First-principles data

According to r2SCAN+rVV10, C4H8N2O5 [Pnma] has an electrons per atom (filled shells, N 2p) of 3.9 and a band centre from the valence band top (filled shells, N 2p) of -5.57 eV.
According to r²SCAN, Ag2SbPS4 [Cm, no. 8] has an electrons per atom (filled shells, Ag 4d) of 9.8, a band centre from the valence band top (filled shells, Ag 4d) of -3.48 eV, an electrons per atom (filled shells, Sb 5s) of 1.9, a band centre from the valence band top (filled shells, Sb 5s) of -8.63 eV, an electrons per atom (filled shells, Sb 5p) of 2.4 and an electrons per atom (filled shells, P 3p) of 3.0.